Computed values

Q: What does DFT (r2SCAN) give for RbSO4F (No. 2)?
A: The heat of formation is -1.4 eV per atom.

Task: estimate the r2SCAN+rVV10 result for RuSbS (No. 14).
Answer: shear modulus 99 GPa and tensile modulus 243 GPa

Q: What does r2SCAN with HSE06 band edges give for a H interstitial defect in orthorhombic Sc2Mo3O12?
A: The unpaired electron number in the q = +1 state is 0.00, the unpaired electron number in the q = 0 state is 1 and the unpaired electron number in the q = -1 state is 0.00.

Q: What does r2SCAN+rVV10 give for amorphous InZnOx (In:Zn = 52:48) (remark: a learned potential made the glass)?
A: The harmonic specific heat at 100 K is 0.192 J/g·K, the harmonic specific heat at 150 K is 0.274 J/g·K, the harmonic specific heat at 200 K is 0.335 J/g·K, the harmonic specific heat at 250 K is 0.378 J/g·K, the harmonic specific heat at 300 K is 0.409 J/g·K and the harmonic specific heat at 400 K is 0.445 J/g·K.

Q: What does hybrid DFT (HSE06) give for Zn2AsP (P212121)?
A: The calculated VBM–CBM gap is 1.2 eV.

Task: estimate the r2SCAN+rVV10 with HSE06 band edges result for P-1 HfZrO4(001) [baddeleyite (001)] on Pnma Sr2Sn(100).
Answer: valence-band edge of HfZrO4 above that of Sr2Sn -4.54 eV and conduction-band edge of HfZrO4 above that of Sr2Sn 0.30 eV

Task: estimate the DFT (r2SCAN) result for U4As3N4 (No. 38).
Answer: average QTAIM atomic volume of U 17.8 Å^3, average QTAIM atomic volume of As 24.4 Å^3 and average QTAIM atomic volume of N 12.0 Å^3

Q: What does DFT (r2SCAN) give for HfNiRhIr (No. 47)?
A: The Vzz at the Ni nucleus is 0.80 ×10²¹ V/m².

Task: estimate the hybrid DFT (HSE06) result for the As self-interstitial in InAlAs2 (No. 160).
Answer: (+1/0) charge transition level above the VBM 0.56 eV, (+1/0) charge transition level below the CBM 0.82 eV, (0/-1) charge transition level above the VBM 0.75 eV and (0/-1) charge transition level below the CBM 0.63 eV

Q: What does hybrid DFT (HSE06) give for Sc6S5 (No. 12)?
A: The calculated VBM–CBM gap is 0.0 eV.

Q: What does r2SCAN on a learned potential's paths give for migration of the Ca vacancy in antiperovskite Ca3SnO (No. 221) (ion charge: 2, path: the easiest)?
A: The migration barrier is 0.83 eV.

Task: estimate the r2SCAN shifted to the HSE06 gap result for Y2MgSe4 (No. 122).
Answer: calculated onset energy in excess of the band gap Eg 0.34 eV, lowest photon energy with direct absorption coefficient α_dir ≥ 10 μm⁻¹ 3.62 eV, α_dir(589 nm) 0.00 per μm and maximum theoretical PV efficiency for a 0.5-micrometer-thick absorber (direct absorption only) 5.2 %

Q: What does DFT (r2SCAN) give for LaB2O4F (Pbca)?
A: The static dielectric constant is 10.

Q: What does hybrid DFT (HSE06) give for BaGdCo2O5 (P4/mmm)?
A: The calculated VBM–CBM gap is 0.0 eV.

Q: What does DFT (r2SCAN) give for Gd5Sn3O (I4/mcm)?
A: The elastic constant C11 is 121 GPa, the elastic constant C12 is 39.4 GPa, the elastic constant C13 is 44.9 GPa, the elastic constant C33 is 108 GPa, the elastic constant C44 is 50.4 GPa and the elastic constant C66 is 43.5 GPa.

Q: What does DFT (r2SCAN) give for Sc2HfGa9 (No. 123) (remark: metallic, and in good metals electrons carry most of the heat)?
A: The ratio of bulk modulus to shear modulus is 2.57, the compressional wave velocity is 4.30 km/s, the transverse sound velocity is 2.18 km/s, the vm is 2.44 km/s, the characteristic Debye temperature Θ is 283 K and the theoretical minimum κL is 0.73 W m-1 K-1.

Q: What does DFT (PBEsol) give for CoSi2 (C2/m) (on the lattice of CoGe2)?
A: The Debye characteristic temperature from elastic data is 467.7 K.
Measurements on unstrained CoSi2 (Fm-3m) find a Debye temperature of 520 K (calorimetric, low-temperature specific heat).

Task: estimate the DFT (PBEsol) result for a Ge-for-Al substitution (next to 4 As) in Ga2Al4As5Sb (No. 146) (1 out of 16) (remark: doubtful).
Answer: net spin magnetization integrated over the cell 0.209 Bohr magnetons and maximum site-projected spin moment 0.024 Bohr magnetons

Task: estimate the r2SCAN+rVV10 result for TlU2Se6 (No. 71).
Answer: heat of formation -1.2 eV per atom

Task: estimate the DFT (r2SCAN) result for SrIrGeSi2 (I4mm).
Answer: average partial charge on strontium by Bader partitioning 1.37 e, average partial charge on iridium by Bader partitioning -1.99 e, average partial charge on germanium by Bader partitioning -0.43 e and average partial charge on silicon by Bader partitioning 0.52 e

Task: estimate the r2SCAN+rVV10 result for Y7C2NI12 (P-1).
Answer: m*h,a 4.4 mₑ, effective hole mass along a direction 29 degrees from the crystallographic b axis 18 mₑ and effective mass of holes at 17° to the ab-plane normal 21 mₑ

Q: What does DFT (r2SCAN) give for Zr5C4N (R-3m)?
A: The maximum phonon frequency is 673 1/cm, the average phonon frequency is 367 1/cm, the Debye temperature from the mean phonon frequency is 703 K, the width of the widest forbidden frequency range between phonon bands is 26 1/cm, the ZPE is 68.2 meV atom⁻¹ and the specific heat at constant volume at 298 K is 0.365 J/g·K.

Task: estimate the r2SCAN + SOC result for BiSb3Te3S3 (No. 8) (remark: The undoped crystal's own electrons and holes change the coefficient by 10 μV/K or more up to 10¹⁸ per cm³ at 300 K, up to 10¹⁹ at 600 K and up to 10¹⁹ at 900 K, and the second set's often at heavier doping and lower temperature too. Those values, of which some even have their sign reversed, hang on the gap, and on giving electrons and holes the same relaxation time. r2SCAN usually makes a gap too narrow. HSE06 gives these bands a gap of 0.27 eV).
Answer: undoped electrical conductivity over relaxation time at 300 K 0.043 ×10¹⁸ per Ω m s, undoped electrical conductivity over relaxation time at 600 K 0.40 ×10¹⁸ per Ω m s and undoped electrical conductivity over relaxation time at 900 K 1.2 ×10¹⁸ per Ω m s

Q: What does r2SCAN with HSE06 band edges give for a F-for-O substitution in Zn3BeO4 (No. 31) (2a site, fractional coordinates 0, 0.12, 0.61, growth limit where the defect forms most readily)?
A: The energy of formation for net charge +1 with the electron chemical potential at the VBM is -2.25 eV and the energy of formation for net charge 0 with the electron chemical potential at the VBM is 1.18 eV.